Calculated properties

Formula & Space group & Case & Theory & Result \\
\hline
BiCu2AlS4 & I-42m & - & r²SCAN & mean electron mass 0.84 m_e \\
CdSnTeO6 & P312 & - & SCAN+rVV10 & energy of formation -1.5 eV/atom \\
CsLiSeO4 & P31c & - & r²SCAN & energy of formation -1.6 eV/atom \\
MgTi2VN4 & P2/c & double counting: following, kelvin: 600 & PBEsol+DMFT at 600 K, paramagnetic & paramagnet's gap by DMFT 0.0 eV \\